the niobium tungsten germanide NbWGe4 (P4/mmm) (using the VWGe4 cell parameters) was studied in DFT (PBEsol), where its phonon-limited basal-plane resistivity at 300 K equals 11.91 μΩ cm, its phonon contribution to the c-axis resistivity at 300 K equals 33.30 μΩ cm, its EPC constant λ equals 0.193 and its mean free path of electrons at 300 K equals 13.19 nm.
B2PSb (R3m) ([0001] axis strained uniaxially by +1.5%) was studied in PBE0@PBE, where its calculated bandgap equals 1.48 eV.
Within DFT-LDA, the Ti-Co-Bi compound TiCoBi (F-43m) is found to have an average volume per atom of 17.0 A^3/atom.
the sodium lanthanum zinc oxide NaLa3ZnO6 (R-3c) was studied in the Bethe-Salpeter equation (on r²SCAN's bands), where its lowest singlet exciton binding energy from the Bethe–Salpeter equation equals 0.606 eV, its first bright exciton energy above S1 equals 236 meV, its energy spacing from the lowest singlet exciton (S1) to the first nondark one equals 96 meV, its total oscillator strength f_tot of the first bright exciton equals 0.54 per nm³, its oscillator strength f of the lowest-energy bright exciton, maximized over light polarization equals 0.8 per nm³ and its energy of the lowest singlet exciton relative to the lowest triplet equals 19.9 meV.